* Cu2NiMn in I4/mmm, no. 139: DFT-PBEsol lowest optical phonon at the zone centre (negative if imaginary) 182.8 cm⁻¹
* GaCu2BS4 in I-4, no. 82, +1.5% axial strain in the [100] direction: PET-OMAD-S+D3(BJ) (machine-learned potential) lowest optical phonon at the zone centre (negative if imaginary) 80.57 cm⁻¹
* GaHf4S8 in F-43m, no. 216: BLYP lowest optical phonon at the zone centre (negative if imaginary) 56.39 cm⁻¹
* LiZrIrSn in F-43m: PET-OMat-S (machine-learned potential) lowest optical phonon at the zone centre (negative if imaginary) 145.5 cm⁻¹, mean lattice thermal conductivity at 300 K 8.485 W/(m K), mean lattice thermal conductivity at 300 K with a single isotope of each element 8.830 W/(m K)
* La4Ba2Sb3O2 in I4/mmm, no. 139: MACE-MPA-0 (machine-learned potential) lowest optical phonon at the zone centre (negative if imaginary) 38.41 cm⁻¹
* Zn2SiGeSe6 in R3, no. 146, uniaxial [0001] strain of +1.5%, laterally clamped: r2SCAN+D3(BJ) lowest optical phonon at the zone centre (negative if imaginary) 63.91 cm⁻¹
* Al2ZnCdLa in I-4m2, no. 119: PET-MAD-S 1.6 (machine-learned potential) lowest optical phonon at the zone centre (negative if imaginary) 67.86 cm⁻¹
* Zn2CdSe3 in Imm2, no. 44: DFT-PBEsol lowest optical phonon at the zone centre (negative if imaginary) 49.42 cm⁻¹
* AgCuBeGeSe4 in I-4, no. 82: DFT-r2SCAN lowest optical phonon at the zone centre (negative if imaginary) 52.80 cm⁻¹
* ZrTeS4 in P2/m, no. 10: rev-vdW-DF2 lowest optical phonon at the zone centre (negative if imaginary) 49.15 cm⁻¹
* SiS2 in Pna21, +1.5% biaxial strain in the (001) plane: DFT-PBEsol lowest optical phonon at the zone centre (negative if imaginary) 83.58 cm⁻¹
* TiAs in P-6m2, -2% biaxial strain in the (0001) plane: MACE-MPA-0 (machine-learned potential) lowest optical phonon at the zone centre (negative if imaginary) 210.6 cm⁻¹
* PdHfGe in F-43m, no. 216: DFT-PBEsol lowest optical phonon at the zone centre (negative if imaginary) 172.4 cm⁻¹, mean electronic relative permittivity 18.53, long-wavelength refractive index (mean over directions) 4.305, birefringence (extraordinary less ordinary index) 0.000
* InMgCa in P4/nmm, no. 129, under 4 GPa pressure: PET-OMat-S (machine-learned potential) lowest optical phonon at the zone centre (negative if imaginary) 75.42 cm⁻¹
* ZnNiYSi2 in I-4m2, no. 119: DFT-HSE06 lowest optical phonon at the zone centre (negative if imaginary) 122.0 cm⁻¹
* K2MgBrClI2 in Immm: DFT (LDA) lowest optical phonon at the zone centre (negative if imaginary) 37.99 cm⁻¹, mean electronic relative permittivity 3.418, long-wavelength refractive index (mean over directions) 1.849